DFT results

ScPtZn in Cmcm, Zn 2p core level, reference: zinc, in space group 194
functional: r²SCAN
BE relative to EF: 1021.38 eV
core-electron binding energy shift (ΔCEBE): -0.42 eV
core-level binding energy shift due to initial-state effects: -0.40 eV
screening contribution to ΔEB: -0.02 eV

RhV3 in #223, 2p core orbital of vanadium, reference: vanadium, in space group 229
functional: r²SCAN
BE relative to EF: 512.67 eV
core-electron binding energy shift (ΔCEBE): 0.57 eV
core-level binding energy shift due to initial-state effects: 0.52 eV
screening contribution to ΔEB: 0.04 eV

Y2C3 in I-43d, C 1s core level, reference: graphite, in space group 194
functional: r²SCAN
BE relative to EF: 282.69 eV
core-electron binding energy shift (ΔCEBE): -1.71 eV
core-level binding energy shift due to initial-state effects: -0.37 eV
screening contribution to ΔEB: -1.34 eV

Ir2BaB2 in #139, 3d5/2 core orbital of barium
functional: HSE
BE relative to EF: 775.71 eV